DFT (r2SCAN) run on Co4Gd3Ge13 [Pm-3n] finished: E above hull = 74 meV atom⁻¹, cohesion energy = 4.37 eV/atom, DOS at the Fermi level = 0.29 per eV per atom, γ_band = 13.8 mJ/(mol K²), crystal density = 8.18 g/cm3